DFT results

Q: What does DFT (r2SCAN) give for CaYIr2Ge4 (Immm)?
A: The unscreened Drude plasma frequency ħω_p is 3.35 eV, the lowest principal unscreened plasma frequency is 2.37 eV, the first (lowest) plasmon energy is 17.65 eV, the solar absorptance at zero transmittance is 49 %, the fraction of daylight transmitted by a 10-nm-thick film is 32 % and the width of the energy range where the principal components of Re ε differ in sign is 0.00 eV.

Task: estimate the r2SCAN+rVV10 result for La₆P₃Se₂Te (No. 12).
Answer: unscreened Drude plasma frequency ħω_p 3.55 eV, lowest principal unscreened plasma frequency 3.17 eV, first (lowest) plasmon energy 1.50 eV, spectral width of the transmission window above the plasmon 0.53 eV, solar absorptance at zero transmittance 61 % and fraction of daylight transmitted by a 10-nm-thick film 70 %

Q: What does DFT (r2SCAN) give for Sc3Pt2Zn (P-3m1)?
A: The unscreened Drude plasma frequency ħω_p is 4.12 eV, the lowest principal unscreened plasma frequency is 3.82 eV, the first (lowest) plasmon energy is 12.81 eV, the localised surface plasmon Q factor (−ε1/ε2) for 633 nm light is 0.63, the solar absorptance at zero transmittance is 40 % and the fraction of daylight transmitted by a 10-nm-thick film is 56 %.

Q: What does DFT (r2SCAN) give for HfPt₆Zr (No. 123)?
A: The unscreened Drude plasma frequency ħω_p is 2.22 eV, the first (lowest) plasmon energy is 13.00 eV, the solar absorptance at zero transmittance is 44 %, the fraction of daylight transmitted by a 10-nm-thick film is 14 %, the width of the energy range where the principal components of Re ε differ in sign is 0.00 eV and the average imaginary part of the interband relative permittivity (800–2500 nm) is 10.

Q: What does DFT (r2SCAN) give for Au₃Ba₂GeSn₄ (No. 115)?
A: The unscreened Drude plasma frequency ħω_p is 3.67 eV, the lowest principal unscreened plasma frequency is 2.17 eV, the first (lowest) plasmon energy is 11.26 eV, the localised surface plasmon Q factor (−ε1/ε2) for 633 nm light is 0.07, the solar absorptance at zero transmittance is 39 % and the fraction of daylight transmitted by a 10-nm-thick film is 26 %.

Task: estimate the DFT (r2SCAN) result for Ba2CuAu (Pmc21).
Answer: unscreened Drude plasma frequency ħω_p 2.44 eV, lowest principal unscreened plasma frequency 2.27 eV, first (lowest) plasmon energy 7.62 eV, localised surface plasmon Q factor (−ε1/ε2) for 633 nm light 0.47, solar absorptance at zero transmittance 43 % and fraction of daylight transmitted by a 10-nm-thick film 42 %

Task: estimate the DFT (r2SCAN) result for AlCuSi₂Sr (No. 119).
Answer: unscreened Drude plasma frequency ħω_p 3.44 eV, lowest principal unscreened plasma frequency 2.95 eV, first (lowest) plasmon energy 14.62 eV, solar absorptance at zero transmittance 51 %, fraction of daylight transmitted by a 10-nm-thick film 22 % and width of the energy range where the principal components of Re ε differ in sign 0.00 eV

Task: estimate the DFT (r2SCAN) result for Nb2Au2Al (Cmmm).
Answer: unscreened Drude plasma frequency ħω_p 4.32 eV, lowest principal unscreened plasma frequency 3.05 eV, first (lowest) plasmon energy 13.31 eV, solar absorptance at zero transmittance 42 %, fraction of daylight transmitted by a 10-nm-thick film 19 % and width of the energy range where the principal components of Re ε differ in sign 0.00 eV

Task: estimate the DFT (r2SCAN) result for AgLaMgZn (No. 216).
Answer: unscreened Drude plasma frequency ħω_p 3.74 eV, first (lowest) plasmon energy 3.78 eV, spectral width of the transmission window above the plasmon 0.00 eV, localised surface plasmon Q factor (−ε1/ε2) for 633 nm light 0.65, solar absorptance at zero transmittance 40 % and fraction of daylight transmitted by a 10-nm-thick film 34 %

Q: What does DFT (r2SCAN) give for Rh₄Y₃Zn (No. 123)?
A: The unscreened Drude plasma frequency ħω_p is 4.53 eV, the lowest principal unscreened plasma frequency is 4.46 eV, the first (lowest) plasmon energy is 11.12 eV, the localised surface plasmon Q factor (−ε1/ε2) for 633 nm light is 0.34, the solar absorptance at zero transmittance is 42 % and the fraction of daylight transmitted by a 10-nm-thick film is 39 %.

Q: What does r2SCAN+rVV10 give for CaLa₃Se₄ (No. 221)?
A: The unscreened Drude plasma frequency ħω_p is 4.77 eV, the first (lowest) plasmon energy is 11.45 eV, the solar absorptance at zero transmittance is 50 %, the fraction of daylight transmitted by a 10-nm-thick film is 75 % and the average imaginary part of the interband relative permittivity (800–2500 nm) is 3.2.

Task: estimate the r2SCAN+rVV10 result for Y4ZnTe3 (Cmmm).
Answer: unscreened Drude plasma frequency ħω_p 2.48 eV, lowest principal unscreened plasma frequency 2.23 eV, first (lowest) plasmon energy 15.38 eV, solar absorptance at zero transmittance 57 %, fraction of daylight transmitted by a 10-nm-thick film 55 % and width of the energy range where the principal components of Re ε differ in sign 0.00 eV